chalcopyrite CuAlSe2 (space group I-42d), Se on Al's site, in the growth that favours it most
functional: r2SCAN with HSE06 band edges
ΔE$_{f}$(q = -1) with the Fermi energy at the VBM: 2.73 eV
ΔE$_{f}$(q = -2) with the Fermi energy at the VBM: 4.38 eV
ΔE$_{f}$(q = -3) with the Fermi energy at the VBM: 6.60 eV

cubic Na$_{3}$AsS$_{3}$ (space group P2$_{1}$3), As vacancy defect ($\mathrm{v_{As}}$), under the most favorable growth conditions for the defect
functional: r2SCAN with HSE06 band edges
remark: further charges may be stable
ΔE$_{f}$(q = +1) with the Fermi energy at the VBM: -0.33 eV
ΔE$_{f}$(q = 0) with the Fermi energy at the VBM: 1.54 eV
ΔE$_{f}$(q = -1) with the Fermi energy at the VBM: 2.95 eV
ΔE$_{f}$(q = -2) with the Fermi energy at the VBM: 4.64 eV
ΔE$_{f}$(q = -3) with the Fermi energy at the VBM: 7.18 eV

AgCu3O2 (space group R-3m), interstitial Cu, in the growth that favours it most
functional: r2SCAN with HSE06 band edges
ΔE$_{f}$(q = 0) with the Fermi energy at the VBM: 1.66 eV

rhombohedral ordered Mg$_{0.5}$Cd$_{0.5}$Te (space group R3m), N atom occupying a Te lattice site ($\mathrm{N_{Te}}$), Wyckoff position 3a at (0, 0, 0.37), chemical potentials most favourable to the defect
functional: r2SCAN+rVV10 with HSE06 band edges
ΔE$_{f}$(q = +1) with the Fermi energy at the VBM: 3.03 eV
ΔE$_{f}$(q = 0) with the Fermi energy at the VBM: 2.88 eV
ΔE$_{f}$(q = -1) with the Fermi energy at the VBM: 2.99 eV

MoO$_{3}$-II (space group P2$_{1}$/m), Li interstitial defect ($\mathrm{Li_{i}}$), in equilibrium with the host's decomposition products
functional: r2SCAN+rVV10 with HSE06 band edges
remark: further charges may be stable
ΔE$_{f}$(q = +1) with the Fermi energy at the VBM: -1.69 eV
ΔE$_{f}$(q = 0) with the Fermi energy at the VBM: 1.00 eV

monoclinic La$_{2}$GaN$_{3}$ (space group C2/c), Zr atom occupying a La lattice site ($\mathrm{Zr_{La}}$), 8f (0.24, 0.21, 0.85), at equilibrium with the competing phases the host would decompose into
functional: r2SCAN with HSE06 band edges
remark: further charges may be stable
ΔE$_{f}$(q = +1) with the Fermi energy at the VBM: -0.13 eV
ΔE$_{f}$(q = 0) with the Fermi energy at the VBM: 2.34 eV
ΔE$_{f}$(q = -1) with the Fermi energy at the VBM: 5.27 eV

ZnTa2O6 (space group Pbcn), interstitial O, in the growth that favours it most
functional: r2SCAN with HSE06 band edges
remark: further charges may be stable
ΔE$_{f}$(q = +3) with the Fermi energy at the VBM: -0.22 eV
ΔE$_{f}$(q = +2) with the Fermi energy at the VBM: 0.67 eV
ΔE$_{f}$(q = +1) with the Fermi energy at the VBM: 1.73 eV
ΔE$_{f}$(q = 0) with the Fermi energy at the VBM: 3.13 eV
ΔE$_{f}$(q = -1) with the Fermi energy at the VBM: 6.19 eV
ΔE$_{f}$(q = -2) with the Fermi energy at the VBM: 8.69 eV

triclinic Li$_{4}$WO$_{5}$ (space group P$\bar{1}$), F atom occupying an O lattice site ($\mathrm{F_{O}}$), Wyckoff 2i, x = 0.28, y = 0.01, z = 0.25, growth conditions giving the defect its lowest formation energy
functional: r2SCAN with HSE06 band edges
remark: further charges may be stable
ΔE$_{f}$(q = +1) with the Fermi energy at the VBM: -3.18 eV
ΔE$_{f}$(q = 0) with the Fermi energy at the VBM: 0.74 eV
ΔE$_{f}$(q = -1) with the Fermi energy at the VBM: 5.33 eV

pre-perovskite PbTiO$_{3}$ (space group I4/m), Ti vacancy defect ($\mathrm{v_{Ti}}$), under the most favorable growth conditions for the defect
functional: r2SCAN with HSE06 band edges
ΔE$_{f}$(q = +2) with the Fermi energy at the VBM: 2.40 eV
ΔE$_{f}$(q = +1) with the Fermi energy at the VBM: 3.31 eV
ΔE$_{f}$(q = 0) with the Fermi energy at the VBM: 3.59 eV
ΔE$_{f}$(q = -1) with the Fermi energy at the VBM: 5.21 eV
ΔE$_{f}$(q = -2) with the Fermi energy at the VBM: 6.21 eV
ΔE$_{f}$(q = -4) with the Fermi energy at the VBM: 10.18 eV

beta-RbNdMo$_{2}$O$_{8}$, O self-interstitial ($\mathrm{O_{i}}$), under the most favorable growth conditions for the defect
functional: r2SCAN with HSE06 band edges
ΔE$_{f}$(q = +2) with the Fermi energy at the VBM: -0.20 eV
ΔE$_{f}$(q = +1) with the Fermi energy at the VBM: 0.84 eV
ΔE$_{f}$(q = 0) with the Fermi energy at the VBM: 2.26 eV
ΔE$_{f}$(q = -1) with the Fermi energy at the VBM: 5.61 eV
ΔE$_{f}$(q = -2) with the Fermi energy at the VBM: 8.43 eV

rhombohedral HgIn$_{4}$P$_{4}$S (space group R3m), antisite Hg on the In sublattice ($\mathrm{Hg_{In}}$), Wyckoff position 3a at (0, 0, 0.6), chemical potentials most favourable to the defect
functional: r2SCAN+rVV10 with HSE06 band edges
ΔE$_{f}$(q = +1) with the Fermi energy at the VBM: 1.70 eV
ΔE$_{f}$(q = 0) with the Fermi energy at the VBM: 1.41 eV
ΔE$_{f}$(q = -1) with the Fermi energy at the VBM: 1.45 eV

monoclinic Rb$_{4}$ThMo$_{4}$O$_{16}$ (space group C2/c), antisite Mo on the Th sublattice ($\mathrm{Mo_{Th}}$), under the most favorable growth conditions for the defect
functional: r2SCAN with HSE06 band edges
ΔE$_{f}$(q = +2) with the Fermi energy at the VBM: -3.34 eV
ΔE$_{f}$(q = +1) with the Fermi energy at the VBM: -1.27 eV
ΔE$_{f}$(q = 0) with the Fermi energy at the VBM: 1.67 eV
ΔE$_{f}$(q = -1) with the Fermi energy at the VBM: 5.53 eV
ΔE$_{f}$(q = -2) with the Fermi energy at the VBM: 10.46 eV